DFT results

At the HSE level, SrMg2Bi2 (P-3m1) (temperature: 300) shows a lattice thermal conductivity in its best direction at 300 K by the Boltzmann equation in HSE06 of 4.75 W/(m K), a mean lattice thermal conductivity with one isotope of each element at 300 K by the Boltzmann equation in HSE06 of 4.71 W/(m K), a share of the heat-carrying phonons' scattering that is by four-phonon collisions at 300 K by the Boltzmann equation in HSE06 of 12.6 %, a free path beyond which half of the heat is carried at 300 K by the Boltzmann equation in HSE06 of 33.9 nm, a lattice thermal conductivity along a at 300 K by the Boltzmann equation in HSE06 of 4.75 W/(m K) and a lattice thermal conductivity along b at 300 K by the Boltzmann equation in HSE06 of 4.75 W/(m K).

According to HSE, rhombohedral magnesium cyanamide (R-3m, No. 166) has a lattice thermal conductivity in its best direction at 300 K by the Boltzmann equation in HSE06 of 26.23 W/(m K).

According to HSE, tetragonal ordered MgSe0.5S0.5 (P-4m2, No. 115) has a lattice thermal conductivity in its best direction at 300 K by the Boltzmann equation in HSE06 of 21.17 W/(m K).

At the HSE level, orthorhombic cadmium titanium oxide (Pna21, No. 33) (temperature: 300) shows a lattice thermal conductivity in its best direction at 300 K by the Boltzmann equation in HSE06 of 3.50 W/(m K), a mean lattice thermal conductivity with one isotope of each element at 300 K by the Boltzmann equation in HSE06 of 3.18 W/(m K), a share of the heat-carrying phonons' scattering that is by four-phonon collisions at 300 K by the Boltzmann equation in HSE06 of 11.2 %, a free path beyond which half of the heat is carried at 300 K by the Boltzmann equation in HSE06 of 12.5 nm, a lattice thermal conductivity along a at 300 K by the Boltzmann equation in HSE06 of 3.50 W/(m K) and a lattice thermal conductivity along b at 300 K by the Boltzmann equation in HSE06 of 3.32 W/(m K).

According to HSE, orthorhombic YWN3 (Pnma, No. 62) (temperature: 300) has a lattice thermal conductivity in its best direction at 300 K by the Boltzmann equation in HSE06 of 10.83 W/(m K), a mean lattice thermal conductivity with one isotope of each element at 300 K by the Boltzmann equation in HSE06 of 6.87 W/(m K), a share of the heat-carrying phonons' scattering that is by four-phonon collisions at 300 K by the Boltzmann equation in HSE06 of 7.7 %, a free path beyond which half of the heat is carried at 300 K by the Boltzmann equation in HSE06 of 41.5 nm, a lattice thermal conductivity along a at 300 K by the Boltzmann equation in HSE06 of 5.43 W/(m K) and a lattice thermal conductivity along b at 300 K by the Boltzmann equation in HSE06 of 10.83 W/(m K).

According to HSE, orthorhombic BaCuScTe3 (Cmcm, No. 63) has a lattice thermal conductivity in its best direction at 300 K by the Boltzmann equation in HSE06 of 2.46 W/(m K).